Calculated properties

[r2SCAN+rVV10] Eu1 P1 Se3 [P2_1/c], evaluated at temperature T = 300 K: frequency below which phonons contribute 50% of κL = 27 cm^-1, frequency below which phonons contribute 90% of κL = 67 cm^-1
[r2SCAN+rVV10] defect chalcopyrite zinc indium selenide, evaluated at temperature T = 300 K: frequency below which phonons contribute 50% of κL = 34 cm^-1, frequency below which phonons contribute 90% of κL = 66 cm^-1